Computed values

According to PET-OMat-S (machine-learned potential), Hf3Al2B4 in R32 (remark: doubtful: the cell and its end members may not have kept one structure) has an energy of mixing from HfB2 and HfAl2 in the P6/mmm structure of 269.3 meV/atom.